Simulation summary

Calculations on Mg2Mn3VS8 (space group C2/m) with r2SCAN meta-GGA yield a bulk modulus of 72 GPa.
With DFT (PBEsol), we obtain for bcc V (started as R-3m) a bulk modulus of 198 GPa. When it is measured, the bulk modulus is 162 GPa.